DFT (r2SCAN) run on ZnCo2Ta2 (P4/mbm) finished: main component V_zz of the EFG tensor at Ta = 22.5 ×10²¹ V/m², asymmetry parameter η of the Ta EFG tensor = 0.37, magnitude of the Ta quadrupole coupling constant = 1721 MHz, highest Ta NQR frequency = 364 MHz, main component V_zz of the EFG tensor at Co = 5.81 ×10²¹ V/m², asymmetry parameter η of the Co EFG tensor = 0.21
DFT (r2SCAN) run on CuY4O7 (C2/m) finished: bulk modulus B_0 = 143 GPa
HSE06 with spin–orbit coupling run on SnSr4Te5 (I4/mmm), conduction-band electrons finished: maximum PF/τ at room temperature = 13 ×10¹⁰ W/(m K² s), maximum PF/τ at 600 K = 37 ×10¹⁰ W/(m K² s), maximum PF/τ at 900 K = 66 ×10¹⁰ W/(m K² s)
r2SCAN with HSE06 band edges run on TiSi/CdS(0001) (remark: this method failed a lab check: a barrier's change between two contacts on one III–V crystal; this method failed a lab check: a barrier's change between two nitrides or other such compounds on Si or Ge) finished: barrier height Φ_Bn = -0.14 eV, barrier height Φ_Bp = 2.30 eV
DFT (r2SCAN) run on NaBrF2 (P63/mmc) finished: energy separation between the two highest valence bands = 0.00 eV
DFT (LDA) run on B2NP (P-4m2), (100) surface plane, 7.2 Å thick layer (remark: doubtful: it includes the strain energy of another functional's geometry) finished: surface formation energy = 1.7 J/m^2
DFT (r2SCAN) run on Cu5Pt6Si (Cmmm) finished: Pt 5d electron count per atom (filled states) = 9.1, occupied Pt 5d band center relative to the Fermi level = -3.38 eV, Cu 3d electron count per atom (filled states) = 9.7, occupied Cu 3d band center relative to the Fermi level = -2.40 eV, Si 3p electron count per atom (filled states) = 2.8, occupied Si 3p band center relative to the Fermi level = -5.51 eV
hybrid DFT (HSE06) run on ZrUNa2N4 (P2/m) finished: calculated minimum direct energy gap = 2.35 eV, bandgap calculated with spin–orbit coupling (SOC) = 2.01 eV, calculated minimum direct band gap with spin-orbit coupling = 2.29 eV
r2SCAN with spin–orbit coupling run on YZnSn (P63/mmc), holes (remark: The undoped crystal's own electrons and holes change the coefficient by 10 μV/K or more up to 10²¹ per cm³ at 300 K, up to 10²¹ at 600 K and up to 10²¹ at 900 K, and the second set's often at heavier doping and lower temperature too. Those values, of which some even have their sign reversed, hang on the overlap, and on giving electrons and holes the same relaxation time. r2SCAN can close a real gap. HSE06 gives these bands no gap) finished: Seebeck coefficient at 600 K and a carrier concentration of 1e+18 cm⁻³ = -22 μV/K, Seebeck coefficient at 600 K and a carrier concentration of 1e+19 cm⁻³ = -22 μV/K, Seebeck coefficient at 600 K and a carrier concentration of 1e+20 cm⁻³ = -21 μV/K, Seebeck coefficient at 600 K and a carrier concentration of 1e+21 cm⁻³ = -6 μV/K
DFT (r2SCAN) run on LaSrON (R3m) finished: CBM effective mass = 0.63 m_0
DFT (r2SCAN) run on Pt3PdNb2 (Pmm2) finished: L* (CIELAB colour) = 78, CIELAB a* (+ red, − green) = 1, b* (CIELAB color) = 0.00, chroma C* = 1
r2SCAN+rVV10 run on C8H5NOS2 (Pna21) finished: hole effective mass along the c axis = 5.3 m_0, hole effective mass along the b axis = 20 m_0, effective mass of holes in the a direction = 29 m_0